[r2SCAN+rVV10] Sr2SnBiAs [P21/m]: distance to the convex hull = 54 meV per atom, cohesive energy per atom = 3.49 eV/atom, crystallographic density D_x = 5.51 g/cm^3, ΔH_f (incl. SOC) = -0.894 eV/atom
[r2SCAN meta-GGA] rubidium titanium oxide (Rb4TiO4) [P-1]: distance to the convex hull = 0.0 meV per atom, cohesive energy per atom = 4.33 eV/atom, crystallographic density D_x = 3.91 g/cm^3